{"formula": "Sr3Er2Ru12O36", "sg": "P-3m1", "case": "bands: r2scan", "xc": "constrained RPA (on r²SCAN's bands without spin)", "on-site Coulomb repulsion U in the frontier d bands from constrained RPA [eV]": 2.9, "on-site exchange interaction J of the frontier d bands in the constrained random-phase approximation [eV]": 0.26, "U/W (cRPA, frontier d bands)": 1.21, "ratio of the intersite electron-transfer energy cost to the hopping-induced orbital broadening": 1.32}